Computed values

Crystal	Space group	Functional	Bulk modulus B [GPa]
cubic Ca3Ni3Bi4	I-43d, no. 220	r²SCAN+rVV10	61
tetragonal SrAgIn2Ge	I4mm, no. 107	PBEsol	55
tetragonal ScZr12Zn3	P4/mmm, no. 123	r2SCAN	92
Cu3Ta2O8	P-1	r²SCAN+U	129